monoclinic FSeY (P2<sub>1</sub>/m), point defect P<sub>Se</sub> (site 4 of 4), substitution level 1/16 by r2SCAN -> total spin moment per cell 1 μB, maximum site-projected spin moment 0.565 μB
monoclinic C<sub>10</sub>H<sub>12</sub>La<sub>2</sub>O<sub>16</sub> (P2<sub>1</sub>/c) by r2SCAN+rVV10 -> effective mass of electrons 21.00 m_e